First-principles data

K2PbBr4 in C2/m was studied in DFT (PBEsol), where its ε(0) equals 10.7.
Within r2SCAN meta-GGA, Ag3Ge5P6 in I-43m is found to have a formation enthalpy of -0.05 eV/atom.
Within r2SCAN and HSE06, RuMgLaBaO6 in I-4, No. 82 (remark: has imaginary modes) is found to have an electronic part of the relative permittivity (εel) of 5.01, a n of 2.24, a birefringence of 0.022, a R (below Eg) of 0.146, an electronic contribution to the polarizability of 17.3 Å³ per formula unit and a highest longitudinal-optic (LO) polar mode frequency of 706 cm-1.
ordered ZrIn0.5Al0.5 in P4/mmm, No. 123 (under biaxial strain of -0.5% in the (100) plane) was studied in DFT (PBEsol), where its density of electronic states g(E) within roughly 0.2 eV on either side of the Fermi level equals 0.689 states/eV per atom, its average Fermi velocity equals 3.997 10⁵ m/s, its energy relative to the unstrained structure equals 0.549 meV per atom and its half-trace of the in-plane stress tensor (compression negative) equals -0.944 GPa.
Within r2SCAN+rVV10, CsTl4Sb2 in Cmmm is found to have an electron occupation of the 5p subshell per cesium atom of 6.0, an occupied Cs 5p band centre relative to EF of -9.26 eV, an electron occupation of the 6s subshell per thallium atom of 1.7, an occupied Tl 6s band centre relative to EF of -5.82 eV, an electron occupation of the 6p subshell per thallium atom of 1.4 and an occupied Tl 6p band centre relative to EF of -3.46 eV.
KAlSb4 in Pnma was studied in r2SCAN, from the elastic constants, where its longitudinal sound velocity vl (polycrystalline average) equals 3.18 km s⁻¹, its polycrystalline shear wave velocity vs equals 1.92 km s⁻¹ and its ΘD (elastic) equals 193 K.
InY3Te2 in Immm, No. 71 was studied in r2SCAN+rVV10, where its K0 equals 61 GPa.
CuCeGe2 in Cmcm, No. 63 was studied in r2SCAN meta-GGA, where its ρ equals 7.40 g/cm^3.
Within r2SCAN meta-GGA, AuAgZr4C2 in Amm2, No. 38 is found to have a K0 of 153 GPa.
Within r2SCAN meta-GGA, AcURu2 in R-3m is found to have a ρλ figure of merit along the worst transport axis of 43.2 ×10⁻¹⁶ Ω m² and a transport spin polarization of -16 %.
AgHg2AlTe4 in I-42m was studied in r2SCAN with spin–orbit coupling (remark: The undoped crystal's own electrons and holes change the coefficient by 10 μV/K or more up to 10¹⁸ per cm³ at 600 K and up to 10¹⁹ at 900 K, and the second set's often at heavier doping and lower temperature too. Those values, of which some even have their sign reversed, hang on the gap, and on giving electrons and holes the same relaxation time. r2SCAN usually makes a gap too narrow. HSE06 gives these bands a gap of 0.74 eV), where its ratio of electrical conductivity to relaxation time at 300 K without doping equals 0.0014 ×10¹⁸ per Ω m s, its ratio of electrical conductivity to relaxation time at 600 K without doping equals 0.10 ×10¹⁸ per Ω m s and its ratio of electrical conductivity to relaxation time at 900 K without doping equals 0.53 ×10¹⁸ per Ω m s.
LaMg4Rh2 in P42/mnm was studied in r2SCAN meta-GGA, where its colour parameter L* equals 82, its a* coordinate in CIELAB color space equals 1, its b* value equals 3 and its C*ab equals 3.
Within r2SCAN meta-GGA, MAB phase AlMo2B2 in Cmmm, No. 65 is found to have a Vzz at the Mo nucleus of -1.61 ×10²¹ V/m², an EFG asymmetry parameter η at the Mo site of 0.72, an absolute value of eQV_zz/h at the molybdenum nucleus of 0.858 MHz, a highest Mo NQR frequency of 0.238 MHz, a Vzz at the Al nucleus of 0.43 ×10²¹ V/m² and an EFG asymmetry parameter η at the Al site of 0.55.
Li3N in Pm-3m, No. 221 (-1% axial strain in the [001] direction) was studied in PBEsol on HSE06 bands with spin–orbit coupling, where its direction-averaged μe at 300 K equals 503.0 cm2/V·s, its μe along the stress axis at 300 K equals 493.2 cm2/V·s, its mean electron mobility transverse to the applied stress at 300 K equals 507.9 cm2/V·s, its hole mobility μh at 300 K (averaged over directions) equals 30.83 cm2/V·s, its μh along the stress axis at 300 K equals 30.08 cm2/V·s and its μp (⊥ stress, avg., 300 K) equals 31.21 cm2/V·s.
An oxygen atom occupying a nitrogen lattice site paired with a magnesium atom occupying a boron lattice site in zinc-blende BN was studied in r2SCAN meta-GGA, where its energy of the lowest-lying structure found with net charge 0 and pair distance 2.99 Å, referenced to the closest pair equals 1.22 eV.
Within r2SCAN+rVV10, Ho6RhBi2 in P-62m is found to have a mean on-site interatomic force constant (IFC) for Ho of 86 N/m, a mean on-site interatomic force constant (IFC) for Rh of 55 N/m and a mean on-site interatomic force constant (IFC) for Bi of 95 N/m.